Simulation summary

Formula  Symmetry  Case  Theory  Remark  Result
Ni1 Si2 Zr1  P4/nmm  -  r²SCAN  -  formation energy from the elements -0.68 eV atom⁻¹
C10H15N5O2  P-1  -  r²SCAN+rVV10  -  H–N nearest-neighbor distance 1.03 Å; C–H nearest-neighbor distance 1.08 Å; C–O nearest-neighbor distance 1.22 Å; distance between nearest nitrogen atoms 1.29 Å; C–N nearest-neighbor distance 1.33 Å; distance between nearest carbon atoms 1.37 Å
B3 C2 Y2  Cmmm  -  r²SCAN  -  avg. on-site spring constant k of Y 180 N/m; avg. on-site spring constant k of B 284 N/m; avg. on-site spring constant k of C 392 N/m
Ba1 H1 O2 V1  P4/mmm  -  WC  -  total magnetic moment per atom 0.39 μ_B/atom
Al1 Ge1 P1 Sr2  P21/m  nitrogen incorporated on the germanium sublattice (NGe)  r²SCAN+rVV10 with HSE06 band edges  -  zero-phonon line energy E_ZPL for capture of a hole by the defect with charge 0 0.48 eV; Franck–Condon shift for hole capture at charge 0 0.42 eV; average phonon energy for hole capture in charge state 0 29 meV; classical activation energy for non-radiative capture of a hole by the defect with charge 0 0.00 eV
Ba1 Bi12 Pt4  Im-3  -  r²SCAN+rVV10  -  ħω_p (intraband, unscreened) 3.70 eV; lowest plasmon frequency 12.40 eV; LSPR quality factor −ε′/ε″ (λ = 633 nm) 0.25; solar absorptance of an opaque sample 36 %; daylight transmittance of a 10 nm film 21 %; average interband ε₂ between 800 and 2500 nm 40
HfPt2S6  R-3  -  rev-vdW-DF2  -  mh* (harmonic average over directions) 1.267 m_0; Voigt–Reuss–Hill shear modulus 21.43 GPa; Young's modulus E in the Hill approximation 54.54 GPa; C11 121.9 GPa; C12 42.29 GPa
TaAu  Cmcm  on the lattice of TaPt  EAM (force field)  -  lowest optical phonon frequency at Γ (imaginary shown as negative) -35.49 cm⁻¹
Ir1 Nd1 Si3  I4mm  p-type carriers  r²SCAN + SOC  The undoped crystal's own electrons and holes change the coefficient by 10 μV/K or more up to 10²¹ per cm³ at 300 K, up to 10²¹ at 600 K and up to 10²¹ at 900 K, and the second set's often at heavier doping and lower temperature too. Those values hang on the overlap, and on giving electrons and holes the same relaxation time. In the DFT code and without spin-orbit coupling, HSE06 gives these bands no gap  maximum PF/τ at 300 K 0.50 ×10¹⁰ W/(m K² s); maximum PF/τ at 600 K 1.1 ×10¹⁰ W/(m K² s); maximum PF/τ at 900 K 1.7 ×10¹⁰ W/(m K² s)
monolayer WSe2/W(100) interface  -  -  r²SCAN+rVV10  -  work of adhesion W_adh for rigid separation 1.66 J/m²; monolayer–substrate separation 2.39 Å; work function Φ of the contact 4.21 eV; ΔE_vac on adding the sheet -0.0874 eV
As1 P1 Rh4  P4/mmm  -  r²SCAN  -  occupation n_4d per Rh atom 8.2; normalized first moment of the occupied Rh 4d projected density of states about EF -2.81 eV; occupation n_4s per As atom 1.5; normalized first moment of the occupied As 4s projected density of states about EF -12.78 eV; occupation n_4p per As atom 3.3; normalized first moment of the occupied As 4p projected density of states about EF -5.46 eV
Y2BiO2(103)/ZnSb(001) interface  -  -  r²SCAN+rVV10  -  shortest interfacial contact distance 2.01 Å; dipole potential step across the interface -0.55 eV